Simulation summary

monoclinic C₁₄H₂₀CuF₁₂N₂O₂ (space group P2/c)
functional: HSE06+D3(BJ)
remark: another spin order may be lower
net moment per formula unit: 1.00 μB